Simulation summary

Task: estimate the DFT (r2SCAN) result for Y4NiGa12 (Im-3m).
Answer: elastic constant (C11) 159 GPa, elastic constant (C12) 47.7 GPa and elastic constant (C44) 59.7 GPa

Q: What does DFT (r2SCAN) give for AgInSeS (I2_12_12_1, #24)?
A: The electronic permittivity is 7.38.

Q: What does DFT (r2SCAN) give for CaMg2Cu4 (I4/mmm, #139)?
A: The theoretical band gap is 0.00 eV.

Q: What does PET-OMat-S (machine-learned potential) give for FeRuIr4 (P2/m, #10)?
A: The lowest optical phonon at the zone centre (negative if imaginary) is 84.55 cm⁻¹.